Computed values

Q: What does r2SCAN give for lithium hexathiohypodiphosphate [P-3m1]?
A: The hole mass (in the ab plane) is 0.62 m_e and the hole mass (along c) is 2.0 m_e.

Q: What does r2SCAN+rVV10 give for SrPdBi2 [P4/nmm]?
A: The calculated band gap is 0.00 eV.

Task: estimate the r2SCAN result for ZrAuGa [P-6m2].
Answer: plasma energy 2.3 eV, root mean square Fermi speed 0.30 ×10⁶ m/s, states of both spins at Fermi level 0.39 per eV per atom, electron phonon coupling lambda 0.32, transport electron phonon coupling 0.29 and phonon energy below which half of the transport coupling lies 12 meV

Q: What does PET-OMat-S (machine-learned potential) give for MnBeZn2O4 [I-42m] (-0.8% uniaxial strain along [110])?
A: The volume is 11.1 Å³ per atom.

Task: estimate the HSE06 result for FeSnSbO6 [P42nm].
Answer: calculated least direct gap 3.61 eV and calculated band gap with spin-orbit coupling 3.61 eV

Task: estimate the r2SCAN result for TaNb14Rh [P4/mmm].
Answer: absorption of a small sphere in water (400 to 700 nm) 12 μm²/μm³ and absorption of a small sphere in water (700 to 1350 nm) 3.7 μm²/μm³

Q: What does HSE06 give for Lu2CuO4 [I4/mmm]?
A: The density of states within about 0.2 eV of the Fermi level is 0.077 states/eV per atom.

Task: estimate the r2SCAN with HSE06 band edges result for N substituting for O (N_O) in LiTlNd2Mo4O16 [C2/c] (site 8f at 0.15 0.17 0.04) (remark: 4f levels left out).
Answer: transition level below conduction band (+3/+2) 3.41 eV, transition level above valence band (+2/+1) 0.62 eV, transition level below conduction band (+2/+1) 3.20 eV, transition level above valence band (0/-1) 1.29 eV and transition level below conduction band (0/-1) 2.52 eV